Computed values

crystal & symmetry & method & remark & result \\
\hline
RuPtCuAl₃ & No. 65 & PET-OMat-S (machine-learned potential) & - & heat of formation -0.7 eV per atom \\
cubic CuI (111)A on rhombohedral Al₂O₃ (0001), lattice match 2 & - & r2SCAN+rVV10 with HSE06 band edges & - & valence band discontinuity ΔEv (positive if higher in CuI) 2.64 eV; conduction band discontinuity ΔEc (positive if higher in CuI) -3.00 eV \\
GaAl₂ & No. 62 & r2SCAN & - & ε2^inter(0.5 eV) 221; ε2^inter(0.75 eV) 77; ε2^inter(1 eV) 39; ε2^inter(1.25 eV) 38; ε2^inter(1.5 eV) 42; ε2^inter(2 eV) 24 \\
Mg₃Fe₃O₈ & No. 166 & r2SCAN+U & - & σ_abs/V for a small spherical nanoparticle in water at λ = 400–700 nm 5.0 μm²/μm³; σ_abs/V for a small spherical nanoparticle in water at λ = 700–1350 nm 5.9 μm²/μm³ \\
MgRh₃(SO₄)₆ & No. 146 & r2SCAN & - & (ρλ)_max (worst transport axis) 205 ×10⁻¹⁶ Ω m²; degree of spin polarization of the current -100 % \\
Mg7Bi & Fm-3m & r2SCAN & - & reflectivity for light of wavelength 450 nm 82 %; reflectivity for light of wavelength 550 nm 80 %; reflectivity for light of wavelength 633 nm 75 %; reflectivity for light of wavelength 650 nm 75 % \\
CaCd₅As₄ & No. 164 & LDA & doubtful: it includes the strain energy of another functional's geometry & heat of formation -0.3 eV per atom \\
MnNbS₅ & No. 11 & r2SCAN+rVV10 & - & Mn 3d orbital occupancy per atom 5.3; centre of gravity of the occupied Mn 3d states with respect to the Fermi energy -3.69 eV; Nb 4d orbital occupancy per atom 4.0; S 3p orbital occupancy per atom 4.4; centre of gravity of the occupied S 3p states with respect to the Fermi energy -4.00 eV \\
SiNCl & No. 29 & HSE06 & - & calculated band gap 7.0 eV \\
P21/c SrNb2O6(011) on P21/c TaON(111) & - & r2SCAN+rVV10 with HSE06 band edges & - & valence band discontinuity ΔEv (positive if higher in SrNb₂O₆) -0.825 eV; conduction band discontinuity ΔEc (positive if higher in SrNb₂O₆) 0.608 eV \\
TiRu₇O₁₆ & No. 71 & r2SCAN & - & Ru–O nearest-neighbor distance 1.93 Å; Ti–O nearest-neighbor distance 1.96 Å \\
Mn₂Au & No. 139 & r2SCAN & - & principal component of the electric field gradient at the manganese site -1.51 ×10²¹ V/m²; asymmetry parameter of the electric field gradient at Mn 0.00; Mn quadrupolar coupling constant CQ (absolute value) 12.0 MHz; highest-frequency Mn NQR line 3.61 MHz \\